Formula	Space group	Theory	Result
Sc5Zr5Ge6	Amm2	r2SCAN	Fermi-level DOS projected onto Sc 3d orbitals (per eV per Sc atom) 0.57; Fermi-level DOS projected onto Zr 4d orbitals (per eV per Zr atom) 0.53; Fermi-level DOS projected onto Ge 4s orbitals (per eV per Ge atom) 0.003; Fermi-level DOS projected onto Ge 4p orbitals (per eV per Ge atom) 0.050
Fe5CoRh2	I4/mmm, #139	r2SCAN	Fermi-level DOS projected onto Fe 3d orbitals (per eV per Fe atom) 0.18; Fermi-level DOS projected onto Co 3d orbitals (per eV per Co atom) 0.070; Fermi-level DOS projected onto Rh 4d orbitals (per eV per Rh atom) 0.11
ordered Hf1.5Zr0.5CSb	P3m1, #156	r2SCAN	Fermi-level DOS projected onto Hf 5d orbitals (per eV per Hf atom) 0.50; Fermi-level DOS projected onto Zr 4d orbitals (per eV per Zr atom) 0.57; Fermi-level DOS projected onto C 2p orbitals (per eV per C atom) 0.093; Fermi-level DOS projected onto Sb 5s orbitals (per eV per Sb atom) 0.024; Fermi-level DOS projected onto Sb 5p orbitals (per eV per Sb atom) 0.56
Pd7SnSb2	I4/mmm, #139	r2SCAN	Fermi-level DOS projected onto Pd 4d orbitals (per eV per Pd atom) 0.17; Fermi-level DOS projected onto Sn 5s orbitals (per eV per Sn atom) 0.043; Fermi-level DOS projected onto Sn 5p orbitals (per eV per Sn atom) 0.32; Fermi-level DOS projected onto Sb 5s orbitals (per eV per Sb atom) 0.023; Fermi-level DOS projected onto Sb 5p orbitals (per eV per Sb atom) 0.41
ordered TiIn0.2Al0.8	P4/mmm, #123	r2SCAN	Fermi-level DOS projected onto Ti 3d orbitals (per eV per Ti atom) 1.26; Fermi-level DOS projected onto In 5s orbitals (per eV per In atom) 0.017; Fermi-level DOS projected onto In 5p orbitals (per eV per In atom) 0.22; Fermi-level DOS projected onto Al 3p orbitals (per eV per Al atom) 0.19
Sc2Mo	P4/nmm, #129	r2SCAN	Fermi-level DOS projected onto Sc 3d orbitals (per eV per Sc atom) 0.75; Fermi-level DOS projected onto Mo 4d orbitals (per eV per Mo atom) 0.45
Y12Cu5Sn	Immm	r2SCAN	Fermi-level DOS projected onto Y 4d orbitals (per eV per Y atom) 0.81; Fermi-level DOS projected onto Cu 3d orbitals (per eV per Cu atom) 0.087; Fermi-level DOS projected onto Sn 5s orbitals (per eV per Sn atom) 0.027; Fermi-level DOS projected onto Sn 5p orbitals (per eV per Sn atom) 0.18
YRh8P2	C2/m	r2SCAN	Fermi-level DOS projected onto Y 4d orbitals (per eV per Y atom) 0.24; Fermi-level DOS projected onto Rh 4d orbitals (per eV per Rh atom) 0.79; Fermi-level DOS projected onto P 3p orbitals (per eV per P atom) 0.13
Rh2CrAl	Fm-3m	r2SCAN	Fermi-level DOS projected onto Rh 4d orbitals (per eV per Rh atom) 1.12; Fermi-level DOS projected onto Cr 3d orbitals (per eV per Cr atom) 1.69; Fermi-level DOS projected onto Al 3p orbitals (per eV per Al atom) 0.13
La2PdSb2	P63mc, #186	r2SCAN+rVV10	Fermi-level DOS projected onto La 5d orbitals (per eV per La atom) 0.20; Fermi-level DOS projected onto La 4f orbitals (per eV per La atom) 0.012; Fermi-level DOS projected onto Pd 4d orbitals (per eV per Pd atom) 0.042; Fermi-level DOS projected onto Sb 5s orbitals (per eV per Sb atom) 0.001; Fermi-level DOS projected onto Sb 5p orbitals (per eV per Sb atom) 0.031
ordered Ba0.5Sr0.5InSn	P63/mmc, #194	r2SCAN	Fermi-level DOS projected onto Ba 5d orbitals (per eV per Ba atom) 0.17; Fermi-level DOS projected onto Sr 4d orbitals (per eV per Sr atom) 0.10; Fermi-level DOS projected onto In 5s orbitals (per eV per In atom) 0.036; Fermi-level DOS projected onto In 5p orbitals (per eV per In atom) 0.057; Fermi-level DOS projected onto Sn 5s orbitals (per eV per Sn atom) 0.021; Fermi-level DOS projected onto Sn 5p orbitals (per eV per Sn atom) 0.060
Ni4Al3Si	R3	r2SCAN	Fermi-level DOS projected onto Ni 3d orbitals (per eV per Ni atom) 0.26; Fermi-level DOS projected onto Al 3p orbitals (per eV per Al atom) 0.16; Fermi-level DOS projected onto Si 3p orbitals (per eV per Si atom) 0.16
PbTcO3	Fd-3m, #227	r2SCAN	Fermi-level DOS projected onto Pb 6s orbitals (per eV per Pb atom) 0.037; Fermi-level DOS projected onto Pb 6p orbitals (per eV per Pb atom) 0.051; Fermi-level DOS projected onto Tc 4d orbitals (per eV per Tc atom) 0.48; Fermi-level DOS projected onto O 2p orbitals (per eV per O atom) 0.14
CaPtInSn	Amm2, #38	r2SCAN	Fermi-level DOS projected onto Ca 3d orbitals (per eV per Ca atom) 0.27; Fermi-level DOS projected onto Pt 5d orbitals (per eV per Pt atom) 0.14; Fermi-level DOS projected onto In 5s orbitals (per eV per In atom) 0.050; Fermi-level DOS projected onto In 5p orbitals (per eV per In atom) 0.29; Fermi-level DOS projected onto Sn 5s orbitals (per eV per Sn atom) 0.043; Fermi-level DOS projected onto Sn 5p orbitals (per eV per Sn atom) 0.27
Ti2CrCoRh2Al2	P-4m2, #115	r2SCAN	Fermi-level DOS projected onto Ti 3d orbitals (per eV per Ti atom) 0.29; Fermi-level DOS projected onto Cr 3d orbitals (per eV per Cr atom) 0.45; Fermi-level DOS projected onto Co 3d orbitals (per eV per Co atom) 0.12; Fermi-level DOS projected onto Rh 4d orbitals (per eV per Rh atom) 0.081; Fermi-level DOS projected onto Al 3p orbitals (per eV per Al atom) 0.065
Mg2ZnGa5	Pbam, #55	r2SCAN	Fermi-level DOS projected onto Zn 3d orbitals (per eV per Zn atom) 0.011; Fermi-level DOS projected onto Ga 4s orbitals (per eV per Ga atom) 0.12; Fermi-level DOS projected onto Ga 4p orbitals (per eV per Ga atom) 0.31
Mg12RuIn6	R-3, #148	r2SCAN	Fermi-level DOS projected onto Ru 4d orbitals (per eV per Ru atom) 0.93; Fermi-level DOS projected onto In 5s orbitals (per eV per In atom) 0.087; Fermi-level DOS projected onto In 5p orbitals (per eV per In atom) 0.43
Nb2WMn	P4/mmm, #123	r2SCAN	Fermi-level DOS projected onto Nb 4d orbitals (per eV per Nb atom) 0.50; Fermi-level DOS projected onto W 5d orbitals (per eV per W atom) 0.36; Fermi-level DOS projected onto Mn 3d orbitals (per eV per Mn atom) 0.67
Sr2PdPtBi4	Amm2, #38	r2SCAN+rVV10	Fermi-level DOS projected onto Sr 4d orbitals (per eV per Sr atom) 0.22; Fermi-level DOS projected onto Pd 4d orbitals (per eV per Pd atom) 0.23; Fermi-level DOS projected onto Pt 5d orbitals (per eV per Pt atom) 0.26; Fermi-level DOS projected onto Bi 6s orbitals (per eV per Bi atom) 0.035; Fermi-level DOS projected onto Bi 6p orbitals (per eV per Bi atom) 0.37
BaSrBi4	Pm	r2SCAN+rVV10	Fermi-level DOS projected onto Ba 5d orbitals (per eV per Ba atom) 0.092; Fermi-level DOS projected onto Sr 4d orbitals (per eV per Sr atom) 0.071; Fermi-level DOS projected onto Bi 6s orbitals (per eV per Bi atom) 0.015; Fermi-level DOS projected onto Bi 6p orbitals (per eV per Bi atom) 0.19
Mg6Ir2Pd	P-3m1	r2SCAN	Fermi-level DOS projected onto Ir 5d orbitals (per eV per Ir atom) 0.23; Fermi-level DOS projected onto Pd 4d orbitals (per eV per Pd atom) 0.066
Zr3Rh4In	Pmma	r2SCAN	Fermi-level DOS projected onto Zr 4d orbitals (per eV per Zr atom) 0.68; Fermi-level DOS projected onto Rh 4d orbitals (per eV per Rh atom) 0.57; Fermi-level DOS projected onto In 5s orbitals (per eV per In atom) 0.043; Fermi-level DOS projected onto In 5p orbitals (per eV per In atom) 0.31
BaAgAuBi2	P21/m, #11	r2SCAN+rVV10	Fermi-level DOS projected onto Ba 5d orbitals (per eV per Ba atom) 0.29; Fermi-level DOS projected onto Ag 4d orbitals (per eV per Ag atom) 0.079; Fermi-level DOS projected onto Au 5d orbitals (per eV per Au atom) 0.11; Fermi-level DOS projected onto Bi 6s orbitals (per eV per Bi atom) 0.027; Fermi-level DOS projected onto Bi 6p orbitals (per eV per Bi atom) 0.57
EuCu5In	R-3m	r2SCAN	Fermi-level DOS projected onto Eu 5d orbitals (per eV per Eu atom) 0.55; Fermi-level DOS projected onto Eu 4f orbitals (per eV per Eu atom) 0.62; Fermi-level DOS projected onto Cu 3d orbitals (per eV per Cu atom) 0.10; Fermi-level DOS projected onto In 5s orbitals (per eV per In atom) 0.056; Fermi-level DOS projected onto In 5p orbitals (per eV per In atom) 0.67
Sr3Pa2ZrN6	C2/m, #12	r2SCAN	Fermi-level DOS projected onto Sr 4d orbitals (per eV per Sr atom) 0.58; Fermi-level DOS projected onto Pa 6d orbitals (per eV per Pa atom) 0.28; Fermi-level DOS projected onto Pa 5f orbitals (per eV per Pa atom) 1.38; Fermi-level DOS projected onto Zr 4d orbitals (per eV per Zr atom) 1.06; Fermi-level DOS projected onto N 2p orbitals (per eV per N atom) 0.048
LaPdSi	P21/c, #14	r2SCAN	Fermi-level DOS projected onto La 5d orbitals (per eV per La atom) 0.44; Fermi-level DOS projected onto La 4f orbitals (per eV per La atom) 0.059; Fermi-level DOS projected onto Pd 4d orbitals (per eV per Pd atom) 0.20; Fermi-level DOS projected onto Si 3p orbitals (per eV per Si atom) 0.38
La3Ir3Si7	Amm2, #38	r2SCAN	Fermi-level DOS projected onto La 5d orbitals (per eV per La atom) 0.46; Fermi-level DOS projected onto La 4f orbitals (per eV per La atom) 0.090; Fermi-level DOS projected onto Ir 5d orbitals (per eV per Ir atom) 0.36; Fermi-level DOS projected onto Si 3p orbitals (per eV per Si atom) 0.25
VRhPt4	Cmc21, #36	r2SCAN	Fermi-level DOS projected onto V 3d orbitals (per eV per V atom) 0.89; Fermi-level DOS projected onto Rh 4d orbitals (per eV per Rh atom) 0.99; Fermi-level DOS projected onto Pt 5d orbitals (per eV per Pt atom) 0.61
NiPdGa	P4/nmm	r2SCAN	Fermi-level DOS projected onto Ni 3d orbitals (per eV per Ni atom) 0.75; Fermi-level DOS projected onto Pd 4d orbitals (per eV per Pd atom) 0.23; Fermi-level DOS projected onto Ga 4s orbitals (per eV per Ga atom) 0.11; Fermi-level DOS projected onto Ga 4p orbitals (per eV per Ga atom) 0.28
Ba2Pd6InAl	C2/m	r2SCAN	Fermi-level DOS projected onto Ba 5d orbitals (per eV per Ba atom) 0.18; Fermi-level DOS projected onto Pd 4d orbitals (per eV per Pd atom) 0.12; Fermi-level DOS projected onto In 5s orbitals (per eV per In atom) 0.030; Fermi-level DOS projected onto In 5p orbitals (per eV per In atom) 0.52; Fermi-level DOS projected onto Al 3p orbitals (per eV per Al atom) 0.49
Sr2NiPt3Si4	P-4m2, #115	r2SCAN	Fermi-level DOS projected onto Sr 4d orbitals (per eV per Sr atom) 0.44; Fermi-level DOS projected onto Ni 3d orbitals (per eV per Ni atom) 0.68; Fermi-level DOS projected onto Pt 5d orbitals (per eV per Pt atom) 0.26; Fermi-level DOS projected onto Si 3p orbitals (per eV per Si atom) 0.42
HfPdAgZn	F-43m, #216	r2SCAN	Fermi-level DOS projected onto Hf 5d orbitals (per eV per Hf atom) 1.36; Fermi-level DOS projected onto Pd 4d orbitals (per eV per Pd atom) 0.25; Fermi-level DOS projected onto Ag 4d orbitals (per eV per Ag atom) 0.11; Fermi-level DOS projected onto Zn 3d orbitals (per eV per Zn atom) 0.009